First-principles data

With r²SCAN, we obtain for AgO6TaW (R3) (remark: signs depend on the cell's orientation) a r33^ion of 37.1 pm/V, a r51^ion of 33.1 pm/V, a r13^ion of 18.8 pm/V, a r22^ion of 18.9 pm/V, a r11^ion of 11.5 pm/V and a r41^ion of 6.14 pm/V.

Calculations on Ni2Sc2Si (Immm) with r²SCAN yield a principal component of the electric field gradient at the scandium site of 2.22 ×10²¹ V/m², an EFG asymmetry (Sc) of 0.90, an abs(CQ) for Sc of 11.8 MHz, a position of the highest-frequency peak in the scandium NQR spectrum of 2.31 MHz, a principal component of the electric field gradient at the nickel site of 5.05 ×10²¹ V/m² and an EFG asymmetry (Ni) of 0.02.

With HSE12s+SOC, we obtain for Ag2Cs2S4Ti (C222) a lowest optical-branch frequency at the BZ center (negative for an imaginary mode) of 14.63 cm^-1.

With r2SCAN+rVV10, we obtain for Bi2CuInO6 (P1) an atomic volume of 12.8 Å3/atom.

Calculations on ordered Pb4CdSe0.5S2.5Te2 (Cm) with SevenNet-0 (machine-learned potential) yield an E_form of -0.47 eV atom⁻¹.

Calculations on Ag2CdSiSeS3 (Cm) with r2SCAN + SOC (remark: The undoped crystal's own electrons and holes change the coefficient by 10 μV/K or more up to 10¹⁸ per cm³ at 900 K, and the second set's often at heavier doping and lower temperature too. Those values hang on the gap, and on giving electrons and holes the same relaxation time. r2SCAN usually makes a gap too narrow. HSE06 gives these bands a gap of 1.85 eV) yield an intrinsic charge-carrier density (ni, 900 K) of 3.3e+16 cm⁻³.

With r2SCAN+rVV10 shifted to the HSE06 gap, we obtain for CdH2S2 (P-1) a static index of refraction (electronic only) of 2.02, a high-frequency dielectric constant ε∞ of 4.06, a refractive index at 589 nm of 2.08, a Δn(λ → ∞) of 0.040, a Δn(589 nm) of 0.057 and an Abbe number of 20.

Calculations on YIr2CuB (P4/mmm) with r²SCAN yield a number of 2p electrons per boron atom in filled states of 2.8 and a band center ε_2p − EF of occupied B states of -5.25 eV.

With WC, we obtain for CInPt3 (Pm-3m) an atomic volume of 14.9 Å3/atom.

Calculations on HfIrNi2 (P4/mmm) with r²SCAN yield a resistivity–mean free path product along the worst axis of 16.7 ×10⁻¹⁶ Ω m² and a transport spin polarisation of -6 %.

With HSE, we obtain for Zn at the Si position in quartz (O2Si) (P3_221) a zero-phonon line (ZPL) for electron capture at q = -1 of 4.54 eV, a structural relaxation energy after a defect of charge -1 captures an electron of 0.85 eV, a mean phonon energy ħω for electron capture at q = -1 of 108 meV, a S (Huang–Rhys, lower bound) for e⁻ capture at q = -1 of 7.9, a classical electron capture barrier for charge state -1 of 3.99 eV and a PL peak position for radiative electron capture by the -1 charge state of 3.69 eV.

Calculations on AlAuS4Sn (I-4) with GGA-PBEsol yield a lowest optical-branch frequency at the BZ center (negative for an imaginary mode) of 23.81 cm^-1.

With r2SCAN with HSE06 band edges, we obtain for Ni at the Ge position in GeO5Sr3 (P4/ncc) (in the growth that favours it most) (remark: further charges may be stable) a formation energy (EF = Eg/2) of -0.22 eV.

Calculations on BiCu2F6 (C2/m) with r²SCAN yield an E_form of -1.98 eV atom⁻¹.

Calculations on an I4/mcm Ta2Ni(110) contact to Fm-3m GeTe(111) with r2SCAN+rVV10 with HSE06 band edges (remark: this method failed a lab check: a barrier's change between two metals on one substrate) yield a Schottky barrier to the conduction band of 0.24 eV and a Schottky barrier to the valence band of 0.04 eV.

With r2SCAN+rVV10, we obtain for WMo2Te2Se4 (P3m1) an energy above the convex hull of 39 meV/atom, an energy of cohesion of 4.54 eV atom⁻¹, a density ρ of 7.63 g/cm3 and an energy of formation including the spin-orbit interaction of -0.507 eV atom⁻¹.

With r²SCAN, we obtain for CaLaPd5Sb2 (P4/mmm) a number of 5s electrons per antimony atom in filled states of 1.5, a band center ε_5s − EF of occupied Sb states of -10.45 eV, a number of 5p electrons per antimony atom in filled states of 3.5 and a band center ε_5p − EF of occupied Sb states of -3.94 eV.

Calculations on O2Ti (Pbcn) with HSE yield a theoretical direct gap Eg^dir of 3.87 eV. As measured, O2Ti (anatase, I41/amd) has a smallest direct gap of 3.5 eV.

With rSCAN, we obtain for CuAgZnTiS4 (I-4) a hole effective mass (harmonic mean over directions) of 1.893 m_e.

Calculations on a (100) slab of Au6HfMg5 (C2/m) (20.9 Å film) with HSE yield a theoretical energy band gap of 0.00 eV.

Calculations on LaPtGeSi (P21/m) with GGA-PBEsol (remark: doubtful: it relaxed to a cell whose proportions differ from the given one's by over 8%) yield an electronic density of states near the Fermi level (within about 0.2 eV) of 0.360 states/eV per atom, an isotropic shear modulus μ (Hill approximation) of 57.33 GPa, a VRH-averaged elastic modulus E of 148.1 GPa, a polycrystalline Poisson's ratio ν (Hill average) of 0.291, a longitudinal wave velocity of the polycrystalline aggregate of 4.628 km/s and a polycrystalline transverse sound velocity of 2.512 km/s.

Calculations on BaMg4Sn2 (P4_2/mnm) with r²SCAN yield an electronic DOS at the Fermi energy of 0.40 per eV per atom.

Calculations on HgMg2Te3 (Cc) with G0W0@r2SCAN yield a theoretical G₀W₀ gap of 2.53 eV.

With r2SCAN+U, we obtain for Cs2InPuBr6 (P21/c) a theoretical direct gap Eg^dir of 1.75 eV and a theoretical Eg (with SOC) of 1.74 eV.